tetragonal Ag₂GeSn (space group P4/mmm) was studied in LDA, where its unit cell volume equals 74.27 Å³ and its number of formula units Z equals 1.
Within GGA-PBEsol, tetragonal TaAg (space group P4/nmm) is found to have a volume of the unit cell (Z = 2) of 69.02 Å³.
Within r²SCAN, monoclinic YScSi₂O₇ (space group C2) is found to have a unit cell volume (Z = 2) of 267.4 Å³ and a volume per atom of 12.15 Å³.
orthorhombic HfSO₅ (space group Pnma) was studied in SevenNet-l3i5 (machine-learned potential), where its unit cell volume equals 449.4 Å³, its number of atoms in the cell equals 28 and its volume per atom equals 16.05 Å³.
Within r2SCAN+rVV10, triclinic C₁₀H₂₂MnN₄O₁₆P₄ (space group P-1) is found to have a unit cell volume (Z = 1) of 520.7 Å³.
tetragonal Ca₂Pt₄GaGe₃ (space group P-4m2) was studied in r²SCAN, where its volume of the conventional unit cell equals 186.3 Å³ and its number of atoms in the cell equals 10.
Within PET-MAD-S 1.6 (machine-learned potential), monoclinic In₂Al₂AsP₂Sb (space group Pm) is found to have a unit-cell volume of 206.1 Å³, a number of formula units Z of 1 and a volume per atom of 25.76 Å³.
Within r2SCAN+rVV10, PuSn2Sb (space group P4/mmm) is found to have a cell volume V of 101.4 Å³ and a number of atoms in the cell of 4.
Au3O2 (space group R-3m) was studied in AM05, where its conventional cell volume (hexagonal axes) equals 237.7 Å³ and its number of atoms in the cell equals 15.
rhombohedral Sc₃In₃WO₁₂ (space group R3) was studied in GGA-PBEsol, where its volume of the unit cell (hexagonal axes, 57 atoms) equals 672.8 Å³ and its volume per atom equals 11.80 Å³.
Within r²SCAN, monoclinic Ba₈Pd₂PtIn (space group P2/m) is found to have a unit cell volume (12 atoms) of 578.6 Å³.
Within GGA-PBE, CaF2-type CoSi₂ is found to have a cell volume of 155.0 Å³ and a number of atoms in the cell of 12.
hexagonal Al₅Si (space group P-62m) was studied in HSE, where its cell volume V (Z = 1) equals 95.86 Å³.
orthorhombic NbW (space group Cmmm) was studied in GGA-PBEsol, where its cell volume V (Z = 2) equals 65.57 Å³.
orthorhombic DyNiGe₃ (space group Cmmm) was studied in r²SCAN, where its cell volume equals 354.8 Å³ and its number of atoms in the cell equals 20.
Mg2Zn4Se4TeS (space group Cm) was studied in MACE-MPA-0 (machine-learned potential), where its unit cell volume equals 604.9 Å³ and its number of atoms in the cell equals 24.
Within r²SCAN, HgAuTe2 (space group R-3m) is found to have a volume of the unit cell (hexagonal axes, Z = 3) of 313.6 Å³.
rhombohedral ordered SnS₀.₂Se₀.₄Te₀.₄ (space group R3m) was studied in GGA-PBEsol, where its cell volume V (hexagonal axes, 30 atoms) equals 825.7 Å³ and its volume per atom equals 27.52 Å³.
Within r2SCAN+U, orthorhombic Cs₃FeO₄ (space group I222) is found to have a unit cell volume of 2497 Å³ and a number of atoms in the cell of 64.
Within r²SCAN, orthorhombic Sr₂Si₅N₈ (space group Pmn2₁) is found to have a cell volume of 363.9 Å³, a number of formula units Z of 2 and a volume per atom of 12.13 Å³.
Within r²SCAN, rhombohedral ordered Hg₀.₂Cd₀.₈S₀.₄Te₀.₆ (space group R3m) is found to have a conventional cell volume (hexagonal axes, 30 atoms) of 934.3 Å³.
Within r2SCAN+rVV10, orthorhombic K₂HgSn (space group Cmcm) is found to have a unit cell volume (16 atoms) of 583.2 Å³.
Within vdW-DF, rhombohedral AlIn₂GaO₆ (space group R3) is found to have a cell volume V (hexagonal axes) of 352.2 Å³ and a number of formula units Z of 3.
rhombohedral CaAl₂B₂O₇ (space group R32) was studied in PET-MAD-S 1.6 (machine-learned potential), where its cell volume V (hexagonal axes) equals 471.8 Å³ and its number of atoms in the cell equals 36.
tetragonal NiO (space group P4₂/mmc) was studied in GGA-PBEsol, where its conventional cell volume (4 atoms) equals 38.32 Å³.
orthorhombic HgSbTe₂ (space group Amm2) was studied in mBEEF, where its unit cell volume equals 231.6 Å³, its number of atoms in the cell equals 8 and its volume per atom equals 28.95 Å³.
tetragonal K₂NiZnF₆ (space group P4/mmm) was studied in PBE+U, where its volume of the unit cell (10 atoms) equals 137.6 Å³ and its volume per atom equals 13.76 Å³.
Within PET-OMat-S (machine-learned potential), Cd2Hg2ZnS5 (space group R3m) is found to have a unit-cell volume (hexagonal axes) of 757.6 Å³, a number of formula units Z of 3 and a volume per atom of 25.25 Å³.
Within r²SCAN, cubic Hf₆Al₂N (space group Fm-3m) is found to have a cell volume V of 667.6 Å³ and a number of atoms in the cell of 36.
monoclinic C₈H₄F₂O₂ (space group C2/c) was studied in SevenNet-0+D3(BJ) (machine-learned potential) (remark: doubtful: it relaxed to a cell whose proportions differ from the given one's by over 8%), where its unit cell volume equals 755.7 Å³ and its number of formula units Z equals 4.
Within PET-OMat-S (machine-learned potential), orthorhombic Ni₂Cu₂In₃ (space group Fmm2) is found to have a volume of the unit cell (28 atoms) of 434.2 Å³.
Within optB88-vdW, cubic Ga₄PN₃ (space group P-43m) is found to have a unit cell volume of 111.7 Å³ and a number of formula units Z of 1.